First-principles data

Q: What does r²SCAN give for Va(Mg)× in Cu₂MgS₄Si (space group Pmn2₁, orthorhombic) (Mg-rich conditions)?
A: The E_form is 3.69 eV.

Q: What does r²SCAN give for Va(Cu)× in CaCu5-type Cu₅Sr (space group P6/mmm, hexagonal) (Cu-rich chemical potential, lattice site 2c, frac. coords. [1/3, 2/3, 0])?
A: The E_form is 0.69 eV.